DFT results

Pnma SrCaSi(001) on P-62m CaAgAs(10-10)
functional: r2SCAN+rVV10 with HSE06 band edges
valence-band edge of SrCaSi above that of CaAgAs: -0.31 eV

rhombohedral RbHoS2 (11-20) deposited on tetragonal Sr2TiO4 (001)
functional: r2SCAN+rVV10 with HSE06 band edges
remark: 4f levels left out
valence-band edge of RbHoS2 above that of Sr2TiO4: 1.25 eV
conduction-band edge of RbHoS2 above that of Sr2TiO4: 0.87 eV

triclinic In4Sn3O12 (001) deposited on tetragonal Th2N2Te (101)
functional: r2SCAN+rVV10 with HSE06 band edges
valence-band edge of In4Sn3O12 above that of Th2N2Te: -2.96 eV
conduction-band edge of In4Sn3O12 above that of Th2N2Te: -2.22 eV

orthorhombic K2Se3 (010) deposited on tetragonal SnO (001)
functional: r2SCAN+rVV10 with HSE06 band edges
valence-band edge of K2Se3 above that of SnO: -0.26 eV
conduction-band edge of K2Se3 above that of SnO: 0.98 eV

R-3m KDyS2(10-11) on P42/mnm SnO2(100)
functional: r2SCAN+rVV10 with HSE06 band edges
remark: 4f levels left out
valence-band edge of KDyS2 above that of SnO2: 2.16 eV
conduction-band edge of KDyS2 above that of SnO2: 2.46 eV

Fm-3m Ba2MgWO6(111) on P63/mmc ScAl3C3(0001)
functional: r2SCAN+rVV10 with HSE06 band edges
valence-band edge of Ba2MgWO6 above that of ScAl3C3: -4.09 eV
conduction-band edge of Ba2MgWO6 above that of ScAl3C3: -0.528 eV

orthorhombic As2O5 (101) deposited on rhombohedral GaF3 (0001)
functional: r2SCAN+rVV10 with HSE06 band edges
valence-band edge of As2O5 above that of GaF3: 2.52 eV
conduction-band edge of As2O5 above that of GaF3: -1.46 eV

cubic MgSe (100) deposited on rhombohedral NaRhO2 (10-14)
functional: r2SCAN+rVV10 with HSE06 band edges
valence-band edge of MgSe above that of NaRhO2: -0.10 eV
conduction-band edge of MgSe above that of NaRhO2: -0.81 eV

Pm-3m SrTiO3(110) on I4/mmm Bi2O2Se(103)
functional: r2SCAN+rVV10 with HSE06 band edges
valence-band edge of SrTiO3 above that of Bi2O2Se: -1.68 eV

I-42d CuGaS2(110) on Fm-3m LiBr(110)
functional: r2SCAN+rVV10 with HSE06 band edges
valence-band edge of CuGaS2 above that of LiBr: 2.13 eV
conduction-band edge of CuGaS2 above that of LiBr: -1.82 eV

columbite MgNb2O6 (010) deposited on monoclinic ZnWO4 (010)
functional: r2SCAN+rVV10 with HSE06 band edges
valence-band edge of MgNb2O6 above that of ZnWO4: 0.139 eV
conduction-band edge of MgNb2O6 above that of ZnWO4: 0.974 eV

cubic MgAl2O4 (111) deposited on cubic ZnGa2O4 (111), lattice match 3
functional: r2SCAN+rVV10 with HSE06 band edges
valence-band edge of MgAl2O4 above that of ZnGa2O4: -0.358 eV
conduction-band edge of MgAl2O4 above that of ZnGa2O4: 2.49 eV

R-3m KLaTe2(01-12) on Fd-3m Ge(100)
functional: r2SCAN+rVV10 with HSE06 band edges
valence-band edge of KLaTe2 above that of Ge: -1.41 eV
conduction-band edge of KLaTe2 above that of Ge: -0.117 eV

tetragonal PbTiO3 (210) deposited on MoSi2-type OsAl2 (110)
functional: r2SCAN+rVV10 with HSE06 band edges
valence-band edge of PbTiO3 above that of OsAl2: -2.00 eV
conduction-band edge of PbTiO3 above that of OsAl2: -0.17 eV

tetragonal AgAlS2 (110) deposited on trigonal HfS2 (0001)
functional: r2SCAN+rVV10 with HSE06 band edges
valence-band edge of AgAlS2 above that of HfS2: -0.07 eV
conduction-band edge of AgAlS2 above that of HfS2: 1.27 eV

tetragonal CuInS2 (110) deposited on orthorhombic BaTiO3 (010)
functional: r2SCAN+rVV10 with HSE06 band edges
valence-band edge of CuInS2 above that of BaTiO3: 2.37 eV
conduction-band edge of CuInS2 above that of BaTiO3: 0.04 eV

orthorhombic KAs (001) deposited on cubic Ge (100)
functional: r2SCAN+rVV10 with HSE06 band edges
valence-band edge of KAs above that of Ge: -0.643 eV
conduction-band edge of KAs above that of Ge: 0.0319 eV

P63mc BeO(10-10) on Fm-3m PbSe(100)
functional: r2SCAN+rVV10 with HSE06 band edges
valence-band edge of BeO above that of PbSe: -3.76 eV

cubic Xe (111) deposited on rhombohedral Al4C3 (0001)
functional: r2SCAN+rVV10 with HSE06 band edges
valence-band edge of Xe above that of Al4C3: -3.53 eV
conduction-band edge of Xe above that of Al4C3: 1.29 eV

rhombohedral RbNdS2 (10-14) deposited on tetragonal InGaAs2 (100) [zincblende (110)]
functional: r2SCAN+rVV10 with HSE06 band edges
remark: 4f levels left out
valence-band edge of RbNdS2 above that of InGaAs2: -1.51 eV
conduction-band edge of RbNdS2 above that of InGaAs2: 1.01 eV

P63/mmc InSe(0001) on R-3m RbLaSe2(0001)
functional: r2SCAN+rVV10 with HSE06 band edges
valence-band edge of InSe above that of RbLaSe2: -1.43 eV
conduction-band edge of InSe above that of RbLaSe2: -3.18 eV

tetragonal MgF2 (101) deposited on rhombohedral InGaZnO4 (11-20)
functional: r2SCAN+rVV10 with HSE06 band edges
valence-band edge of MgF2 above that of InGaZnO4: -3.25 eV
conduction-band edge of MgF2 above that of InGaZnO4: 3.40 eV

trigonal La2O3 (0001) deposited on rhombohedral InF3 (0001)
functional: r2SCAN+rVV10 with HSE06 band edges
valence-band edge of La2O3 above that of InF3: 3.82 eV
conduction-band edge of La2O3 above that of InF3: 2.65 eV

tetragonal AlInAs2 (100) [zincblende (110)] deposited on zinc-blende ZnTe (110)
functional: r2SCAN+rVV10 with dielectric-dependent hybrid r2SCAN band edges
remark: not checked against measurements
valence-band edge of AlInAs2 above that of ZnTe: -0.03 eV
conduction-band edge of AlInAs2 above that of ZnTe: -0.74 eV

orthorhombic Ba2ZnBi2 (010) deposited on 4H SiC (11-20)
functional: r2SCAN+rVV10 with HSE06 band edges
valence-band edge of Ba2ZnBi2 above that of SiC: 1.96 eV
conduction-band edge of Ba2ZnBi2 above that of SiC: -1.15 eV

cubic HfO2 (110) deposited on monoclinic SrBi2O4 (100)
functional: r2SCAN+rVV10 with HSE06 band edges
valence-band edge of HfO2 above that of SrBi2O4: -0.0447 eV
conduction-band edge of HfO2 above that of SrBi2O4: 1.85 eV

tetragonal LaOCl (001) deposited on cuprite Cu2O (110)
functional: r2SCAN+rVV10 with HSE06 band edges
valence-band edge of LaOCl above that of Cu2O: -3.89 eV
conduction-band edge of LaOCl above that of Cu2O: -0.24 eV

orthorhombic SiS2 (010) deposited on monoclinic InGa3N4 (010) [wurtzite (11-20)]
functional: r2SCAN+rVV10 with HSE06 band edges
valence-band edge of SiS2 above that of InGa3N4: -1.58 eV
conduction-band edge of SiS2 above that of InGa3N4: 0.11 eV

chalcopyrite AgInTe2 (110) deposited on tetragonal InGaSb2 (100) [zincblende (110)]
functional: r2SCAN+rVV10 with HSE06 band edges
valence-band edge of AgInTe2 above that of InGaSb2: -0.547 eV
conduction-band edge of AgInTe2 above that of InGaSb2: 0.137 eV

tetragonal ZnF2 (101) deposited on rhombohedral La4Ti3O12 (01-12), lattice match 2
functional: r2SCAN+rVV10 with HSE06 band edges
valence-band edge of ZnF2 above that of La4Ti3O12: -1.45 eV
conduction-band edge of ZnF2 above that of La4Ti3O12: 0.209 eV

tetragonal AgInSe2 (101) deposited on tetragonal CuInSe2 (103)
functional: r2SCAN+rVV10 with HSE06 band edges
valence-band edge of AgInSe2 above that of CuInSe2: -0.178 eV
conduction-band edge of AgInSe2 above that of CuInSe2: -0.0372 eV

hexagonal WSe2 (0001) deposited on tetragonal LaOF (001)
functional: r2SCAN+rVV10 with HSE06 band edges
valence-band edge of WSe2 above that of LaOF: 1.69 eV
conduction-band edge of WSe2 above that of LaOF: -3.28 eV